Computed values

* aluminum niobium iridium telluride AlNbIrTe5 in P2_1/m, No. 11: r2SCAN+rVV10 unit cell volume (16 atoms) 445.4 Å³, volume per atom 27.84 Å³
* Ca3CsSiAs in P-42_1m, No. 113: DFT (r2SCAN) unit cell volume (24 atoms) 810.5 Å³
* PtCePO in P4/nmm, No. 129: DFT (PBEsol) unit cell volume 125.7 Å³, number of atoms in the cell 8, volume per atom 15.71 Å³
* lead bismuth selenide Pb7Bi4Se13 in C2/m, No. 12: HSE06+D3 unit cell volume (Z = 2) 1336 Å³
* hafnium orthosilicate in P-6m2, No. 187: DFT (r2SCAN) unit cell volume 273.8 Å³, number of formula units Z 2
* Si8Ge6SnC in Cm, No. 8: GFN1-xTB (tight binding) unit cell volume (Z = 2) 710.9 Å³, volume per atom 22.22 Å³
* tantalum rhodium boride TaRh2B4 in Immm, No. 71: SevenNet-0 (machine-learned potential) (remark: doubtful: it relaxed to a cell whose proportions differ from the given one's by over 8%) unit cell volume 136.8 Å³, number of formula units Z 2, volume per atom 9.771 Å³
* barium tin ruthenium oxide BaSnRuO5 in R3m, No. 160: DFT (r2SCAN) unit cell volume (hexagonal axes) 2444 Å³, number of atoms in the cell 192, volume per atom 12.73 Å³
* gold iridium telluride AuIrTe2 in R-3m, No. 166: DFT (LDA) unit cell volume (hexagonal axes, Z = 3) 321.3 Å³
* YIrP2 in I-4m2: hybrid DFT (HSE06) unit cell volume 143.1 Å³, number of atoms in the cell 8
* Sn4S5TeSe2 in Cm, No. 8: PET-MAD-S 1.6 (machine-learned potential) unit cell volume (24 atoms) 615.9 Å³
* hafnium tetrachloride in P2/c, No. 13: DFT (LDA) unit cell volume 246.3 Å³, number of formula units Z 2